Simulation summary

DFT-r2SCAN run on ScAsO₃ [R3m] finished: elastic constant (C11) = 189 GPa, elastic constant (C12) = 109 GPa, elastic constant (C13) = 57.1 GPa, elastic constant (C33) = 96.4 GPa, elastic constant (C44) = 23.8 GPa, elastic constant (C14) = 2.6 GPa
r2SCAN+U run on Ba2Cu2CrF12 [P-1] finished: elastic constant (C11) = 99.3 GPa, elastic constant (C12) = 53.0 GPa, elastic constant (C13) = 49.4 GPa, elastic constant (C22) = 116 GPa, elastic constant (C23) = 49.2 GPa, elastic constant (C33) = 88.2 GPa
DFT-r2SCAN run on Ca₃NiGa₃Ge₂ [P6̄2m] finished: elastic constant (C11) = 114 GPa, elastic constant (C12) = 38.1 GPa, elastic constant (C13) = 40.6 GPa, elastic constant (C33) = 136 GPa, elastic constant (C44) = 62.5 GPa
r2SCAN+rVV10 run on La6Ir2TeSe3 [C2/m] finished: elastic constant (C46) = -1.7 GPa
DFT-r2SCAN run on HT-TiPtGe [Pnma] finished: elastic constant (C11) = 257 GPa, elastic constant (C12) = 137 GPa, elastic constant (C13) = 125 GPa, elastic constant (C22) = 273 GPa, elastic constant (C23) = 151 GPa, elastic constant (C33) = 334 GPa
r2SCAN+rVV10 run on PdTe₅ [P2/m] finished: elastic constant (C11) = 61.4 GPa, elastic constant (C12) = 45.5 GPa, elastic constant (C13) = 27.9 GPa, elastic constant (C22) = 101 GPa, elastic constant (C23) = 28.0 GPa, elastic constant (C33) = 50.3 GPa
r2SCAN+rVV10 run on AuVO₄ [Cc] finished: elastic constant (C44) = 14.4 GPa, elastic constant (C55) = 13.1 GPa, elastic constant (C66) = 4.6 GPa, elastic constant (C15) = -10.7 GPa, elastic constant (C25) = 1.9 GPa, elastic constant (C35) = -1.5 GPa
DFT-r2SCAN run on BaAg₂ZrF₈ [P2/m] finished: elastic constant (C46) = -3.5 GPa